compound & space group & system & method & remark & result \\
\hline
Zn$_{2}$SSe & No. 26 & - & DFT (r2SCAN) & - & lowest optical phonon at the zone centre (negative if imaginary) 57.55 cm⁻¹; mean lattice thermal conductivity at 300 K 17.07 W/(m K); mean lattice thermal conductivity at 300 K with a single isotope of each element 17.97 W/(m K) \\
Li2BaCdSb2 & C2/m & - & AM05 & doubtful: this method may have relaxed the cell to another structure than the given one & lowest optical phonon at the zone centre (negative if imaginary) 39.66 cm⁻¹ \\
Pd$_{4}$NiRh & No. 38 & - & PET-OMat-S (machine-learned potential) & - & lowest optical phonon at the zone centre (negative if imaginary) 60.13 cm⁻¹ \\
elemental nitrogen & No. 20 & at 1 GPa & optB88-vdW & - & lowest optical phonon at the zone centre (negative if imaginary) 59.81 cm⁻¹ \\